KI2 (I4/mmm, #139); r2SCAN+rVV10; energy above hull: 38 meV/atom; cohesive energy: 2.38 eV/atom; density: 3.71 g/cm³; formation energy with spin-orbit coupling: -1.092 eV/atom
BaBi2F12 (P1, #1); r2SCAN+rVV10; energy above hull: 38 meV/atom; cohesive energy: 3.70 eV/atom; density: 5.64 g/cm³; formation energy with spin-orbit coupling: -2.430 eV/atom
AgOsF6 (R-3, #148); r²SCAN; energy above hull: 0.0 meV/atom; cohesive energy: 3.89 eV/atom; density: 5.63 g/cm³; formation energy with spin-orbit coupling: -1.858 eV/atom
C24H38N8O8 (P-1, #2); r2SCAN+rVV10; energy above hull: 127 meV/atom; cohesive energy: 4.64 eV/atom; density: 1.38 g/cm³
TlNdBr4 (C2/c, #15); r2SCAN+rVV10 (remark: 4f levels left out); energy above hull: 102 meV/atom; density: 4.78 g/cm³; formation energy with spin-orbit coupling: -1.665 eV/atom
BaAu2GeSe3S (P1, #1); r2SCAN+rVV10; energy above hull: 25 meV/atom; cohesive energy: 3.93 eV/atom; density: 6.76 g/cm³; formation energy with spin-orbit coupling: -0.780 eV/atom
C9H19NO7 (P1, #1); r2SCAN+rVV10; energy above hull: 165 meV/atom; cohesive energy: 4.36 eV/atom; density: 1.50 g/cm³
YAgCl4 (P2/m, #10); r2SCAN+rVV10; energy above hull: 49 meV/atom; cohesive energy: 4.11 eV/atom; density: 3.55 g/cm³
NaClF2 (R-3m); r²SCAN; energy above hull: 9 meV/atom; cohesive energy: 2.77 eV/atom; density: 2.39 g/cm³
PrP5O14 (P21/c); r²SCAN (remark: 4f levels left out); energy above hull: 0.0 meV/atom; density: 3.29 g/cm³; vs experiment: density = 3.3 g/cm³ (monoclinic I)
beta-BaCu2S2; r²SCAN; energy above hull: 19 meV/atom; cohesive energy: 4.26 eV/atom; density: 5.71 g/cm³
Mg2Al2S5 (P-3m1, #164); r2SCAN+rVV10; energy above hull: 29 meV/atom; cohesive energy: 4.39 eV/atom; density: 2.44 g/cm³